Calculated properties

Ba-Co-Au compound Ba4CoAu in C2/m by DFT (r2SCAN) -> unit cell volume (Z = 2) 545.4 Å³, volume per atom 45.45 Å³
vanadium nickel boride (VNiB3) in Cmcm by DFT (r2SCAN) -> unit cell volume (20 atoms) 156.6 Å³